Simulation summary

trigonal Si5C3Ge2 (#156) by PBE => cell volume V 138.4 Å³, number of formula units Z 1, volume per atom 13.84 Å³
tetragonal LiAg2TaSe4 (#111) by AM05 => volume of the unit cell (8 atoms) 236.6 Å³
trigonal NaLiNbO2 (#156) by MACE-MPA-0 (machine-learned potential) => unit cell volume (5 atoms) 66.52 Å³
cubic VCr3Pt12 (#229) by r2SCAN => volume of the unit cell (32 atoms) 472.9 Å³
tetragonal SrHg2In2 (#139) by HSE12s => unit-cell volume 274.8 Å³, number of formula units Z 2, volume per atom 27.48 Å³
hexagonal ZnCo6P4 (#187) by PET-OMat-S (machine-learned potential) => cell volume V (Z = 1) 124.0 Å³, volume per atom 11.27 Å³
orthorhombic K2PdH2 (#43) by r2SCAN => conventional cell volume 957.6 Å³, number of atoms in the cell 40
MnCo3 (P63/mmc) by PBEsol (remark: doubtful: it relaxed to a cell whose proportions differ from the given one's by over 8%) => volume of the conventional unit cell 81.55 Å³, number of atoms in the cell 8